Calculated properties

At the r2SCAN level, Sn$_{2}$Al$_{3}$FeY$_{3}$ (#189) shows a calculated band gap E$_{g}$ of 0.00 eV.
At the MS-B86bl level, the (100) CdC$_{4}$N$_{2}$H$_{4}$Cl$_{2}$ surface (#12) (11.5 Å film) shows a calculated band gap E$_{g}$ of 2.73 eV.